Calculated properties

compound & space group & case & method & remark & result \\
\hline
La₂Ge & P6̄2m, #189 & - & DFT-r2SCAN & - & volume 31 Å³/atom \\
hexagonal YPO4 & P6222 & - & DFT-r2SCAN & - & electron DOS mass mde 0.74 m_0; effective density of states for electrons at room temperature 1.6e+19 cm^-3; splitting between the lowest and second-lowest conduction bands 0.46 eV; effective hole mass 3.5 m_0; hole density-of-states effective mass 3.5 m_0; effective density of states in the valence band at room temperature 1.6e+20 cm^-3 \\
La2MgPd3Sn4 & P-4m2 & - & DFT-r2SCAN & - & average Bader volume of La 24.0 Å^3; average Bader volume of Mg 6.8 Å^3; average Bader volume of Pd 24.0 Å^3; average Bader volume of Sn 26.7 Å^3 \\
GaAl₃N₄ & Pmn2₁, #31 & electrons & r²SCAN+SOC & - & Seebeck coefficient (1e+18 cm⁻³ doping, 900 K) -481 μV K⁻¹; Seebeck coefficient (1e+19 cm⁻³ doping, 900 K) -286 μV K⁻¹; Seebeck coefficient (1e+20 cm⁻³ doping, 900 K) -117 μV K⁻¹ \\
NaBa3Y(BO3)3Cl & C2221 & - & DFT-r2SCAN & - & heat of formation -2.9 eV/atom \\
Cr5Ge & P-3m1 & - & DFT-r2SCAN & - & mass per unit volume 6.98 g/cm^3; energy relative to competing phases 30 meV atom⁻¹; cohesive energy of the solid 3.53 eV/atom; D(EF) 0.50 per eV per atom \\
monoclinic calcium gallate & - & (110) face & DFT-r2SCAN & - & γ_surf 1.2 J/m2 \\
CaMgNi & P6̄2m, #189 & - & DFT-r2SCAN & - & unscreened free-electron (Drude) plasma energy 3.88 eV; minimum unscreened plasma energy over polarizations 3.69 eV; position of the lowest plasmon resonance 10.61 eV; −ε1/ε2 at 633 nm 0.60; solar absorptance of an opaque sample 31 %; visible light transmittance of a 10 nm film 27 % \\
Na₂Cd(SO₄)₂·4H₂O & P2₁/c, #14 & - & DFT-r2SCAN & - & vibrational Helmholtz energy A_vib at 50 K 156 meV atom⁻¹; vibrational Helmholtz energy A_vib at 100 K 154 meV atom⁻¹; vibrational Helmholtz energy A_vib at 200 K 146 meV atom⁻¹; vibrational Helmholtz energy A_vib at 298 K 131 meV atom⁻¹; vibrational Helmholtz energy A_vib at 600 K 61 meV atom⁻¹; vibrational Helmholtz energy A_vib at 1000 K -77 meV atom⁻¹ \\
Sr₂PbTe₃ & Immm, #71 & - & r²SCAN+rVV10 & - & G-modulus 23 GPa; Young modulus 57 GPa \\
KMoO₂(AsO₄) & Pnma, #62 & - & DFT-r2SCAN & - & As 4p electron count per atom (filled states) 1.2; As 4p-band center vs. VBM (occupied states) -4.60 eV; O 2p electron count per atom (filled states) 4.8; O 2p-band center vs. VBM (occupied states) -2.20 eV \\
Pu₂HBr₃ & C2/m, #12 & - & r²SCAN+U & - & computed total gap width in the non-metallic spin channel 3.82 eV \\
Cd3SnSe4 & I-42m & Tl substituting for Sn, 1 in 4 & DFT (LDA) & doubtful: it includes the strain energy of another functional's geometry & substitutional energy 0.0 eV \\
Tl₂ZnMnBr₆ & I4, #79 & - & r²SCAN+U+rVV10 shifted to the HSE06 gap & - & static refractive index n(0) 2.13; high-frequency dielectric constant ε∞ 4.52; real refractive index (589 nm) 2.21; static electronic birefringence 0.030; Δn at 589 nm 0.040; Abbe no. 19 \\
Sr2MgPd2Al & Ibam & - & DFT-r2SCAN & - & ρ × λ (worst axis) 45.6 ×10⁻¹⁶ Ω m² \\
low-temperature orthorhombic La₂NiO₄ & - & - & PBEsol+DMFT & - & largest long-lived d-shell local moment in the paramagnetic state 1.803 μB; maximum instantaneous local moment of a d shell 1.864 μB \\
Tm₂Ni₃In₅ & Cmc2₁, #36 & (010) face, no spin & DFT-r2SCAN & - & work function 4.2 eV \\
Sr₅SnSe₆ & C2/m, #12 & electrons & r²SCAN+SOC & - & Seebeck coefficient (1e+18 cm⁻³ doping, 300 K) -496 μV K⁻¹; Seebeck coefficient (1e+19 cm⁻³ doping, 300 K) -300 μV K⁻¹; Seebeck coefficient (1e+20 cm⁻³ doping, 300 K) -125 μV K⁻¹; Seebeck coefficient (1e+21 cm⁻³ doping, 300 K) -27 μV K⁻¹ \\
Co₂NiZnC & P4/mmm, #123 & - & DFT-r2SCAN & - & width of the photon-energy range with hyperbolic dispersion 0.00 eV; mean interband ε″ (800–2500 nm) 35 \\
BiInTe & Pnma, #62 & - & r²SCAN shifted to the HSE06 gap+SOC & - & computed optical absorption onset relative to Eg 0.01 eV; direct absorption edge (α = 10 μm⁻¹) 1.02 eV; 589 nm absorption coefficient due to k-conserving transitions 34 per μm; η_max of an ideal 0.5 μm thick solar cell (direct transitions only) 12.6 % \\
C₆H₄N₂O₄ & P2₁/c, #14 & - & r²SCAN+rVV10 & - & shortest C–H distance 1.08 Å; shortest O–N distance 1.22 Å; closest C–C contact distance 1.38 Å \\
U₂Ti & P6/mmm, #191 & (101̄2) face & DFT-r2SCAN & - & γ_surf 2.3 J/m2 \\
Na₂HgCl₄ (sodium tetrachloromercurate) & Cmmm, #65 & - & AM05 & - & me* 0.54 m_0 \\
Au2F & P4/nmm & - & DFT-r2SCAN & - & computed electronic band gap 0.0 eV \\
Ac4Co3FeO12 & P-1 & - & r²SCAN+U & - & me* 0.88 m_0 \\
PdAl2F5 & P4/mmm & - & SevenNet-l3i5 (machine-learned potential) & - & heat of formation -1.2 eV/atom \\
Pd₈SbTe₂ & C2/m, #12 & - & DFT-r2SCAN & - & Pd 4d electron count per atom (filled states) 9.4; centroid of the occupied Pd 4d PDOS (EF = 0) -2.94 eV; Sb 5s electron count per atom (filled states) 1.6; centroid of the occupied Sb 5s PDOS (EF = 0) -10.29 eV; Sb 5p electron count per atom (filled states) 3.1; centroid of the occupied Sb 5p PDOS (EF = 0) -4.81 eV \\
Cr₄PtPd₂Ni₃ & P4mm, #99 & - & DFT-PBEsol & not the ground state; without LO-TO splitting & highest-frequency Γ mode without LO–TO splitting 286 cm^-1 \\
Hf₂ZrTaN & P4/mmm, #123 & - & DFT-r2SCAN & - & G-modulus 98.1 GPa; Young modulus 247 GPa; ν 0.26; mass per unit volume 12.1 g/cm^3; bulk modulus (K) 171 GPa; universal elastic anisotropy index 0.22 \\
I41/a CaMoO4(001) on 4H SiC(11-20) & - & - & r²SCAN+rVV10 & - & separation work 2.26 J/m2; shortest interfacial contact distance 1.66 Å; interface dipole barrier -0.90 eV \\
CoMn & P4/mmm, #123 & on the lattice of IrMn & DFT-HSE06 & doubtful & Hill shear modulus 51.74 GPa; Young's modulus (Voigt–Reuss–Hill average) 126.8 GPa; VRH Poisson's ratio 0.226; longitudinal wave velocity of the polycrystalline aggregate 4.726 km s⁻¹; isotropic aggregate VS 2.813 km s⁻¹; θD from elastic constants 380.6 K \\
cubic AlP(100)/monoclinic AlNbO₄(001) interface & - & - & r²SCAN+rVV10 & - & separation work 0.876 J/m2; shortest interfacial contact distance 1.83 Å; interface dipole barrier 1.85 eV \\